Crystal	Space group	Method	Lowest zone-center optical phonon frequency (negative if imaginary) [cm-1]
TaW$_{5}$	C2/m	PET-OMAD-S (machine-learned potential)	129.4